Simulation summary

Q: What does r2SCAN give for the lanthanum gold silicide La$_{2}$Au$_{6}$Si$_{3}$ (space group P$\bar{6}$2m, #189)?
A: The volume is 20.6 Å³/atom.

Q: What does HSE06 give for ordered Bi$_{2}$Te$_{1.5}$Se$_{1.5}$ (space group Pmn2$_{1}$, #31)?
A: The theoretical least direct gap is 1.20 eV.

Task: estimate the r2SCAN+rVV10 result for the rubidium indium arsenide Rb$_{3}$In$_{2}$As$_{3}$ (space group P$\bar{6}$2m, #189).
Answer: density 4.27 g/cm³ and cohesive energy 2.63 eV/atom

Q: What does G₀W₀@r2SCAN (with r2SCAN's spin-orbit coupling added) give for HgBaOTe (space group Cmc2$_{1}$, #36)?
A: The theoretical least direct gap by G0W0 with spin-orbit coupling is 1.62 eV and the theoretical excess of the least direct gap over the band gap by G0W0 with spin-orbit coupling is 0.00 eV.

Q: What does PBEsol give for Ru$_{2}$Ir intermetallic (space group P$\bar{3}$m1, #164)?
A: The resistivity times mean free path, ρλ (mean over directions) is 4.245 10⁻¹⁶ Ω m², the resistivity times mean free path, ρλ (in the basal plane) is 3.752 10⁻¹⁶ Ω m², the resistivity times mean free path, ρλ (along c) is 5.759 10⁻¹⁶ Ω m², the Poisson's ratio (Hill average) is 0.227, the longitudinal speed of sound in a polycrystal is 6.501 km/s and the transverse speed of sound in a polycrystal is 3.863 km/s.

Task: estimate the r2SCAN result for zinc tetracyanonickelate (space group Cccm, #66).
Answer: electronic permittivity 2.81, lowest optical vibration at Γ 17 cm⁻¹ and highest vibration at Γ, with the longitudinal shift 2262 cm⁻¹

Q: What does r2SCAN+rVV10 give for MnFeGe (space group P4/nmm)?
A: The volume is 13.3 Å³/atom.

Task: estimate the r2SCAN result for PtZnGa intermetallic (space group F$\bar{4}$3m, #216).
Answer: width of the hyperbolic range of photon energy 0.00 eV, chroma C* 14, lightness L* 92, redness a* -1, yellowness b* 14 and least plasma energy over polarisations 8.25 eV

Q: What does PBE give for Sn$_{2}$SiO$_{6}$ (space group P4$_{2}$/mnm, #136)?
A: The density is 6.11 g/cm³, the energy above competing phases is 137 meV/atom and the cohesive energy is 5.16 eV/atom.

Q: What does r2SCAN+rVV10 give for AlRbSi$_{2}$Te$_{6}$ (space group P1, #1)?
A: The net moment is 0.00 μB/atom.

Q: What does PBE+D3(BJ) give for phosphorus incorporated on the sulfur sublattice ($\mathrm{P_{S}}$) (next to 3 W) in niobium tungsten sulfide NbWS$_{4}$ (space group P$\bar{6}$m2, #187) (1-in-16 replacement)?
A: The lattice constant a is 3.236 Å, the lattice constant c is 11.88 Å, the mean distance from the doped site to its 3 nearest neighbours is 2.429 Å and the change in volume per atom is -0.438 %.

Task: estimate the PET-OMAD-S (machine-learned potential) result for cadmium cyanamide (space group R$\bar{3}$m, #166) (remark: without LO-TO splitting).
Answer: top optical phonon 2031 cm-1

Task: estimate the r2SCAN result for the tantalum tungsten nitride TaWN$_{2}$ (space group Imm2, #44).
Answer: theoretical band gap 0.00 eV

Task: estimate the PBE result for CuGaSe2 (space group P4/mmm) (+3% uniaxial strain along [001]).
Answer: density of states within about 0.2 eV of the Fermi level 0.422 states/eV per atom and mean Fermi velocity 7.223 10⁵ m/s

Task: estimate the PET-OMAD-S (machine-learned potential) result for ordered In$_{0.5}$Ga$_{0.5}$P (space group P3m1, #156).
Answer: bulk modulus 69 GPa

Task: estimate the anisotropic Eliashberg theory in PBEsol result for the barium platinum bismuth arsenide BaPtBiAs (space group Cmcm, #63).
Answer: superconducting temperature by anisotropic Eliashberg theory 1.3 K